Crystal, Symmetry, Functional, Remark, ZnInAl–ZnHgAl mixing energy (P4/nmm endmembers as reference) [meV per atom]
Al2HgInZn2, No. 99, DFT-LDA, doubtful: it includes the strain energy of another functional's geometry, -0.166